Simulation summary

compound & space group & case & theory & remark & result \\
\hline
Te$_4$O$_9$ & R$\bar{3}$, No. 148 & hydrogen interstitial, in equilibrium with the phases into which the crystal would decompose & r2SCAN+rVV10 with HSE06 band edges & further charges may be stable & formation energy at the VBM for charge state +1 -1.41 eV; formation energy at the VBM for charge state -1 3.72 eV \\
half-Heusler VRuSb & F-43m & Ru vacancy, in the growth that favours it most & r2SCAN with HSE06 band edges & further charges may be stable & formation energy at the VBM for charge state +2 0.84 eV \\
CdZn$_4$Te$_4$S & Imm2, No. 44 & vanadium-on-zinc substitution, site 4d at 0 0.41 0.05, in the growth that favours it most & r2SCAN+rVV10 with HSE06 band edges & further charges may be stable & formation energy at the VBM for charge state +1 0.62 eV; formation energy at the VBM for charge state 0 1.48 eV; formation energy at the VBM for charge state -1 3.50 eV; formation energy at the VBM for charge state -2 5.90 eV \\
Sr$_6$ScAl(BO$_3$)$_6$ & R$\bar{3}$, No. 148 & lanthanum-on-strontium substitution, in the growth that favours it most & r2SCAN with HSE06 band edges & further charges may be stable & formation energy at the VBM for charge state +1 -3.81 eV; formation energy at the VBM for charge state 0 1.90 eV; formation energy at the VBM for charge state -2 14.20 eV; formation energy at the VBM for charge state -3 20.64 eV \\
Cu2HgSnSeS3 & Cm & V_Hg, at the allowed chemical potentials that minimize its formation energy & r2SCAN with HSE06 band edges & - & formation energy at the VBM for charge state 0 1.68 eV; formation energy at the VBM for charge state -1 1.87 eV; formation energy at the VBM for charge state -2 2.07 eV \\
Rb$_2$PbO$_3$ & Pnma, No. 62 & antimony-on-lead substitution, in the growth that favours it most & r2SCAN with HSE06 band edges & further charges may be stable & formation energy at the VBM for charge state +1 -1.68 eV \\
NaErO$_2$ & C2/c, No. 15 & hydrogen interstitial, in the growth that favours it most & r2SCAN with HSE06 band edges & - & formation energy at the VBM for charge state +1 -1.68 eV; formation energy at the VBM for charge state 0 3.34 eV; formation energy at the VBM for charge state -1 6.39 eV \\
RhSbP & P21/c & N on P's site, in the growth that favours it most & r2SCAN with HSE06 band edges & - & formation energy at the VBM for charge state 0 3.24 eV \\
BiSb$_7$Te$_{12}$ & C2/m, No. 12 & lead-on-bismuth substitution, in the growth that favours it most & r2SCAN+rVV10 with HSE06 band edges & - & formation energy at the VBM for charge state 0 0.00 eV; formation energy at the VBM for charge state -1 0.00 eV \\
tristrontium tungstate & R$\bar{3}$, No. 148 & oxygen interstitial, in the growth that favours it most & r2SCAN with HSE06 band edges & - & formation energy at the VBM for charge state +2 -0.22 eV; formation energy at the VBM for charge state +1 0.35 eV; formation energy at the VBM for charge state 0 1.70 eV; formation energy at the VBM for charge state -1 4.49 eV; formation energy at the VBM for charge state -2 7.03 eV \\
double perovskite tricalcium tungstate & - & calcium interstitial, in the growth that favours it most & r2SCAN with HSE06 band edges & further charges may be stable & formation energy at the VBM for charge state +2 -3.53 eV; formation energy at the VBM for charge state +1 0.17 eV \\
Ge$_2$ON$_2$ & Cmc2$_1$, No. 36 & germanium antisite on the nitrogen site, in equilibrium with the phases into which the crystal would decompose & r2SCAN with HSE06 band edges & - & formation energy at the VBM for charge state 0 3.59 eV; formation energy at the VBM for charge state -1 5.98 eV \\
SrSn$_3$S$_4$ & Pm, No. 6 & nitrogen-on-sulfur substitution, site 1b at 0.82 0.5 0.46, in the growth that favours it most & r2SCAN+rVV10 with HSE06 band edges & - & formation energy at the VBM for charge state 0 2.13 eV; formation energy at the VBM for charge state -1 2.14 eV \\
Sr2CrN3 & P-1 & C on N's site, site 2i at 0.31 0.92 0.49, in the growth that favours it most & r2SCAN with HSE06 band edges & - & formation energy at the VBM for charge state +1 0.07 eV; formation energy at the VBM for charge state 0 0.54 eV; formation energy at the VBM for charge state -1 1.88 eV \\
fluorite-type barium fluoride & - & sulfur-on-fluorine substitution, in the growth that favours it most & r2SCAN with HSE06 band edges & further charges may be stable & formation energy at the VBM for charge state 0 2.97 eV; formation energy at the VBM for charge state -1 7.70 eV \\
2H-WSe2 & P63/mmc & interstitial P, in the growth that favours it most & r2SCAN+rVV10 with HSE06 band edges & - & formation energy at the VBM for charge state +1 3.02 eV; formation energy at the VBM for charge state 0 3.05 eV; formation energy at the VBM for charge state -1 3.28 eV \\
RbSb$_2$ & C2/m, No. 12 & hydrogen interstitial, in the growth that favours it most & r2SCAN+rVV10 with HSE06 band edges & - & formation energy at the VBM for charge state +1 1.10 eV; formation energy at the VBM for charge state 0 1.83 eV; formation energy at the VBM for charge state -1 2.12 eV \\
TiSn2O4 & P42/mbc & In on Sn's site, in the growth that favours it most & r2SCAN with HSE06 band edges & - & formation energy at the VBM for charge state +1 0.23 eV; formation energy at the VBM for charge state 0 0.98 eV; formation energy at the VBM for charge state -1 1.83 eV \\
Ge$_2$P$_2$S$_6$ & Pc, No. 7 & oxygen-on-sulfur substitution, site 2a at 0.2 0.07 0.34, in the growth that favours it most & r2SCAN+rVV10 with HSE06 band edges & - & formation energy at the VBM for charge state +2 -0.32 eV; formation energy at the VBM for charge state 0 0.51 eV; formation energy at the VBM for charge state -1 3.39 eV; formation energy at the VBM for charge state -2 4.89 eV \\
barium tungstate-II & - & fluorine-on-oxygen substitution, site 4e at 0.14 0.75 0.71, in the growth that favours it most & r2SCAN with HSE06 band edges & further charges may be stable & formation energy at the VBM for charge state +1 -2.88 eV; formation energy at the VBM for charge state 0 0.94 eV \\
Ca$_3$Ge$_4$ & P6$_3$/m, No. 176 & missing calcium atom, site 2a at 0 0 0.25, in the growth that favours it most & r2SCAN with HSE06 band edges & - & formation energy at the VBM for charge state 0 2.20 eV; formation energy at the VBM for charge state -1 2.22 eV; formation energy at the VBM for charge state -2 2.28 eV \\
2H-tungsten disulfide & P6$_3$/mmc, No. 194 & chlorine-on-sulfur substitution, in the growth that favours it most & r2SCAN+rVV10 with HSE06 band edges & - & formation energy at the VBM for charge state +1 0.47 eV; formation energy at the VBM for charge state 0 1.59 eV; formation energy at the VBM for charge state -1 3.11 eV \\
SrAl4O7 & C2/c & O vacancy, site 4e at 0 0.47 0.25, in the growth that favours it most & r2SCAN with HSE06 band edges & further charges may be stable & formation energy at the VBM for charge state +2 -5.20 eV; formation energy at the VBM for charge state +1 -1.60 eV; formation energy at the VBM for charge state 0 0.96 eV \\
TiSnO$_4$ & I4$_1$md, No. 109 & titanium antisite on the tin site, in the growth that favours it most & r2SCAN with HSE06 band edges & further charges may be stable & formation energy at the VBM for charge state 0 -0.09 eV \\
Ca$_2$Ti$_3$O$_8$ & C2/m, No. 12 & calcium interstitial, in the growth that favours it most & r2SCAN with HSE06 band edges & further charges may be stable & formation energy at the VBM for charge state +2 -4.87 eV \\
ordered Ga$_{0.75}$Al$_{0.25}$N & P$\bar{4}$3m, No. 215 & magnesium-on-aluminum substitution, in the growth that favours it most & r2SCAN with HSE06 band edges & further charges may be stable & formation energy at the VBM for charge state 0 2.16 eV; formation energy at the VBM for charge state -1 2.84 eV \\
La4N2Se3 & C2/c & C on N's site, in the growth that favours it most & r2SCAN+rVV10 with HSE06 band edges & - & formation energy at the VBM for charge state +3 -2.68 eV; formation energy at the VBM for charge state +2 -1.21 eV; formation energy at the VBM for charge state 0 2.05 eV; formation energy at the VBM for charge state -1 3.41 eV \\
CuInTe2 & I-42d & interstitial H, in the growth that favours it most & r2SCAN+rVV10 with HSE06 band edges & - & formation energy at the VBM for charge state +1 1.47 eV; formation energy at the VBM for charge state -1 2.52 eV \\
3R beta-copper(I) thiocyanate & R3m, No. 160 & missing sulfur atom, in equilibrium with the phases into which the crystal would decompose & r2SCAN with HSE06 band edges & - & formation energy at the VBM for charge state 0 0.75 eV \\
SrCa$_2$BiN & P4/mmm, No. 123 & lanthanum-on-calcium substitution, in the growth that favours it most & r2SCAN+rVV10 with HSE06 band edges & - & formation energy at the VBM for charge state +1 -0.58 eV; formation energy at the VBM for charge state 0 0.24 eV \\
calcium zinc oxysulfide & P6$_3$mc, No. 186 & nitrogen-on-sulfur substitution, in the growth that favours it most & r2SCAN with HSE06 band edges & - & formation energy at the VBM for charge state 0 2.61 eV; formation energy at the VBM for charge state -1 3.75 eV \\
ilmenite-type CuVO$_3$ & R$\bar{3}$, No. 148 & vanadium interstitial, in the growth that favours it most & r2SCAN with HSE06 band edges & further charges may be stable & formation energy at the VBM for charge state +1 2.26 eV; formation energy at the VBM for charge state 0 3.46 eV \\